an estimate of Ce³⁺'s light (r2SCAN+U ΔSCF and a learned potential's force constants) run on pyrochlore La2Hf2O7 in Fd-3m finished: estimated Stokes shift of Ce³⁺ = 0.15 eV, estimated width of each of Ce³⁺'s two emission bands at 300 K = 154 meV